r2SCANh predicts that NiMg₃O₄ (#221) has a unit-cell volume (Z = 1) of 73.04 Å³.